Computed values

According to r2SCAN+D3(BJ), pyrophyllite dehydroxylate (Al2Si4O11) has a volume of the unit cell of 217.5 Å³ and a number of formula units Z of 1.
According to r2SCAN, Bi6MgO20P4 (space group P-1) has a volume of the unit cell (Z = 1) of 410.8 Å³.